Calculated properties

r2SCAN predicts that Ta2Nd2O7Cl2 (space group C2/m) (remark: 4f levels left out) has an energy above hull of 0.0 meV/atom, a density of 7.23 g/cm³ and a formation energy with spin-orbit coupling of -3.263 eV/atom. CHGNet 0.3.0 (machine-learned potential) predicts that WSi3O8 (space group C222) has a volume of 10.0 Å³/atom. r2SCAN+U predicts that MnP4O12 (space group C2/c) has an energy above hull of 65 meV/atom and a density of 3.08 g/cm³. rVV10 gives a substitutional Br impurity at the S site (BrS) (site 1 of 8) in SnZr2HfS8 (space group P3m1) (1 in 24) (remark: doubtful) a substitution energy of -0.05 eV. r2SCAN gives AlGaN2 (000-1) covered by MgIn an interface energy of 0.95 J/m². r2SCAN+U predicts that WGaRb2F6 (space group Fm-3m) has a magnetic moment of 0.00 μB/atom. PBEsol predicts that rocksalt thorium mononitride (space group Fm-3m) has a density of 12.15 g/cm³, an energy above competing phases of -124 meV/atom and a states at Fermi level of 0.51 per eV per atom. When ThN (Fm-3m) is measured, the density is 11.9 g/cm³. HSE06 with spin–orbit coupling gives CdSiAsP (space group I2_12_12_1) a undoped Seebeck coefficient (a, 900 K) of -346 μV/K, a undoped Seebeck coefficient (b, 900 K) of -394 μV/K and a undoped Seebeck coefficient (c, 900 K) of -224 μV/K. r2SCAN predicts that Sn2Y4Sb (space group I-42d) has a field gradient Vzz (Y) of -1.37 ×10²¹ V/m², a field gradient's asymmetry (Y) of 0.74, a field gradient Vzz (Sn) of 6.41 ×10²¹ V/m², a field gradient's asymmetry (Sn) of 0.14, a field gradient Vzz (Sb) of 9.53 ×10²¹ V/m² and a field gradient's asymmetry (Sb) of 0.00. HSE06 gives the (10-10) surface of Mn2AlO6 (space group P-31m) (8.1 Å film) (remark: doubtful) a calculated band gap of 0.81 eV. r2SCAN+rVV10 gives Sr3LaTe4 (space group Cmmm) a states at Fermi level with spin-orbit coupling of 0.31 per eV per atom. r2SCAN with HSE06 band edges predicts that a substitutional S impurity at the O site (SO) in monoclinic zirconia (space group P2_1/c) (site 4e at 0.43 0.17 0.66, in the growth that favours it most) (remark: further charges may be stable) has a formation energy with Fermi level at valence band top (charge +4) of -4.95 eV, a formation energy with Fermi level at valence band top (charge +3) of -3.13 eV, a formation energy with Fermi level at valence band top (charge +2) of -1.98 eV, a formation energy with Fermi level at valence band top (charge +1) of 0.46 eV, a formation energy with Fermi level at valence band top (charge 0) of 2.10 eV and a formation energy with Fermi level at valence band top (charge -1) of 7.43 eV.